Calculated properties

r²SCAN+rVV10 predicts that CsNO2 (Amm2) has a density of 3.79 g/cm^3, an energy relative to competing phases of 13 meV/atom and an E$_{coh}$ per atom of 3.86 eV per atom. Measurements on CsNO2 (cubic, Pm-3m) find a density of 3.5 g/cm³.
r²SCAN+U+rVV10 gives TlMoCl$_{6}$ (R$\bar{3}$) a density of 4.44 g/cm^3.
DFT-r2SCAN predicts that Li$_{3}$AgCr$_{2}$O$_{8}$ (C2) has a density of 3.54 g/cm^3, an energy relative to competing phases of 31 meV/atom and an E$_{coh}$ per atom of 4.53 eV per atom.
r²SCAN+rVV10 gives Cu3Te4Cl3 (C2221) a density of 4.91 g/cm^3 and an E$_{coh}$ per atom of 3.02 eV per atom.
DFT-r2SCAN gives NaIrTe4 (P21/c) a density of 7.43 g/cm^3 and an E$_{coh}$ per atom of 3.27 eV per atom.
DFT-r2SCAN gives Li$_{4}$CoN$_{2}$ (Pmm2) a density of 2.29 g/cm^3, an energy relative to competing phases of 175 meV/atom and an E$_{coh}$ per atom of 3.18 eV per atom.
DFT-r2SCAN predicts that Ba3Zr4SnO12 (R3m) has a density of 6.06 g/cm^3, an energy relative to competing phases of 66 meV/atom and an E$_{coh}$ per atom of 6.65 eV per atom.
DFT-r2SCAN gives ReTc (Pmma) a density of 16.32 g/cm^3, an energy relative to competing phases of 6 meV/atom, an E$_{coh}$ per atom of 6.90 eV per atom and a N(E$_{F}$) of 0.83 per eV per atom.
DFT-r2SCAN gives K$_{2}$CuAlC$_{6}$ (Imma) a density of 2.18 g/cm^3, an energy relative to competing phases of 353 meV/atom and an E$_{coh}$ per atom of 5.22 eV per atom.
DFT-r2SCAN gives CaPbV2O6 (I4mm) a density of 5.75 g/cm^3, an energy relative to competing phases of 71 meV/atom and an E$_{coh}$ per atom of 5.66 eV per atom.
r²SCAN+rVV10 predicts that Tl2AgAsSe4 (I-42m) has a density of 7.06 g/cm^3, an energy relative to competing phases of 16 meV/atom and an E$_{coh}$ per atom of 2.97 eV per atom.
DFT-r2SCAN predicts that OsIrCu$_{2}$Zn$_{4}$ (Amm2) has a density of 12.29 g/cm^3, an E$_{coh}$ per atom of 3.65 eV per atom and a N(E$_{F}$) of 0.32 per eV per atom.